Crystal	Symmetry	Theory	Magnetic moment [μB/formula unit]
FeZnSb<sub>2</sub>	P-3m1, no. 164	DFT-r2SCAN	0.00
YbMnSi<sub>2</sub>O<sub>7</sub>	C2, no. 5	r2SCAN+U	4.99
Be2MnCo	Fm-3m	DFT-PBE	3.02
K<sub>4</sub>Ag<sub>6</sub>BaF<sub>24</sub>	I4, no. 79	DFT-r2SCAN	0.00
Ba<sub>2</sub>SbI	Fm-3m, no. 225	r2SCAN+rVV10	0.00
Na<sub>7</sub>AgTe<sub>4</sub>	P-43m, no. 215	r2SCAN+rVV10	0.00
YCo4B	P6/mmm	DFT-PBEsol	3.39
Ta<sub>4</sub>N<sub>5</sub>	I4/m, no. 87	DFT-r2SCAN	0.00
Ti<sub>2</sub>Mo<sub>2</sub>N<sub>5</sub>	C2/m, no. 12	DFT-r2SCAN	0.00
HgCdTe<sub>2</sub>	F-43m, no. 216	r2SCAN+rVV10	0.00
Mg<sub>2</sub>TiO<sub>3</sub>	P-1, no. 2	DFT-r2SCAN	0.00
HgCoF4	Pbcn	DFT-r2SCAN	0.00